Simulation summary

At the revTPSS level, akimotoite (MgSiO3) (space group R-3) shows a conventional cell volume (hexagonal axes) of 266.7 Å³, a number of formula units Z of 6 and a volume per atom of 8.890 Å³. According to DFT-PBEsol, Cu₃KRb₂AsP (space group R3m) has a volume of the conventional unit cell (hexagonal axes, Z = 3) of 602.6 Å³. At the DFT-r2SCAN level, thortveitite-type Sc₂Ge₂O₇ shows a unit cell volume of 275.0 Å³ and a number of atoms in the cell of 22. According to PET-MAD-S 1.6 (machine-learned potential), W₃ZrGe₂ (space group I4mm) (remark: doubtful: it relaxed to a cell whose proportions differ from the given one's by over 8%) has a conventional cell volume of 198.8 Å³, a number of formula units Z of 2 and a volume per atom of 16.57 Å³. At the DFT-r2SCAN level, Rh₅Mn (space group P4/mmm) shows a cell volume V (6 atoms) of 82.02 Å³ and a volume per atom of 13.67 Å³. According to DFT-r2SCAN, MoTiCAs (space group P-6m2) has a volume of the conventional unit cell of 105.3 Å³ and a number of atoms in the cell of 8. At the r2SCAN+rVV10 level, SnCaSrGeSe₄ (space group P1) shows a cell volume V of 662.4 Å³ and a number of atoms in the cell of 24. At the DFT-PBEsol level, In3GaSb3P (space group R3m) shows a conventional cell volume (hexagonal axes) of 734.0 Å³, a number of formula units Z of 3 and a volume per atom of 30.58 Å³. According to r2SCAN+rVV10, MgIn2Sb2Te (space group Cmc21) has a unit cell volume (24 atoms) of 827.5 Å³. According to SG4, SnRh₂Ti (space group Immm) has a volume of the unit cell (Z = 2) of 122.2 Å³. According to WC, ordered Ta₀.₅Nb₀.₅P (space group Imm2) has a conventional cell volume of 375.2 Å³, a number of atoms in the cell of 24 and a volume per atom of 15.63 Å³. According to DFT-PBE, B2 HfCo (space group Pm-3m) has a unit cell volume of 31.52 Å³ and a number of atoms in the cell of 2. According to DFT-PBEsol, Zr₂Sb (space group I4/mmm) has a volume of the unit cell (Z = 4) of 263.0 Å³. At the DFT-r2SCAN level, diopside (MgCaSi₂O₆) (space group C2/c) shows a unit cell volume (40 atoms) of 439.5 Å³ and a volume per atom of 10.99 Å³. According to PET-MAD-S 1.6 (machine-learned potential), ScTh₃As₄ (space group Pm-3m) has a volume of the conventional unit cell of 207.2 Å³ and a number of formula units Z of 1. At the DFT-HSE06 level, Ni₂Pd₂Ru₄Si₅Ge₃ (space group Cm) shows a cell volume (32 atoms) of 440.6 Å³ and a volume per atom of 13.77 Å³.